Formula & Space group & Functional & Absorption of a small sphere in water (400 to 700 nm) [μm²/μm³] & Absorption of a small sphere in water (700 to 1350 nm) [μm²/μm³] \\
\hline
Sc$_{2}$PdAu & #123 & DFT (r2SCAN) & 30 & 7.3 \\
Dy$_{2}$Rh$_{3}$Ge$_{5}$ & #72 & DFT (r2SCAN) & 14 & 6.9 \\
ScGa3 & P63/mmc & DFT (r2SCAN) & 9.0 & 3.1 \\
Y$_{8}$NTe$_{4}$Se$_{3}$ & #166 & r2SCAN+rVV10 & 23 & 8.6 \\
Mg$_{3}$HfCu$_{8}$ & #156 & DFT (r2SCAN) & 18 & 3.3 \\
RhPd$_{3}$Cu$_{2}$ & #123 & DFT (r2SCAN) & 15 & 3.2 \\
La$_{4}$Pt$_{2}$Ga$_{5}$ & #10 & DFT (r2SCAN) & 21 & 4.9 \\
Pd$_{6}$BP & #163 & DFT (r2SCAN) & 19 & 5.5 \\
ZnAl & #166 & DFT (r2SCAN) & 4.9 & 1.3 \\
Sr$_{2}$CuSi$_{3}$ & #69 & DFT (r2SCAN) & 10 & 6.0 \\
La$_{3}$ScSb$_{5}$ & #193 & r2SCAN+rVV10 & 13 & 5.0 \\
YMg$_{4}$Pt$_{2}$ & #136 & DFT (r2SCAN) & 24 & 4.8 \\
BaPtP & #14 & r2SCAN+rVV10 & 15 & 3.2 \\
Ta$_{4}$NbW$_{4}$ & #139 & DFT (r2SCAN) & 13 & 5.1 \\
Ba$_{3}$Au$_{2}$Ga$_{4}$ & #12 & DFT (r2SCAN) & 26 & 6.2 \\
CaYPt & C2/m & DFT (r2SCAN) & 31 & 7.2 \\
PaCrAl & #12 & DFT (r2SCAN) & 11 & 3.6 \\
TiMnP & #189 & DFT (r2SCAN) & 14 & 4.4 \\
Ca$_{2}$AgAu$_{3}$Ga$_{4}$ & #115 & DFT (r2SCAN) & 26 & 4.5 \\
SrNiPdAs2 & I4/mmm & DFT (r2SCAN) & 22 & 7.4 \\
ordered RhGa$_{0.8}$Al$_{0.2}$ & #123 & DFT (r2SCAN) & 15 & 7.5 \\
Ti6Pt7Al16 & Fm-3m & DFT (r2SCAN) & 13 & 4.9 \\
C14 Laves phase YTc$_{2}$ & - & DFT (r2SCAN) & 12 & 3.1 \\
Tc$_{2}$C & #194 & DFT (r2SCAN) & 5.7 & 3.5 \\